Calculated properties

CsRhS2 [R-3m] by r²SCAN → mean Bader charge (Cs) 0.77 e, mean Bader charge (Rh) 0.59 e, mean Bader charge (S) -0.68 e
CaO4Sr [C2], -3% (001) biaxial strain by GGA-PBEsol → lowest optical phonon at the zone centre (negative if imaginary) 129.2 cm⁻¹, mean lattice thermal conductivity at 300 K 5.212 W/(m K), mean lattice thermal conductivity at 300 K with a single isotope of each element 5.228 W/(m K)